NbS2 (P63mc); r2SCAN+rVV10; layer height h from lowest to highest nucleus: 3.12 Å; layer strain upon isolation from the bulk: 0.0 %; stacking period per layer in the parent crystal: 6.09 Å; closest atomic contact between neighboring layers: 3.51 Å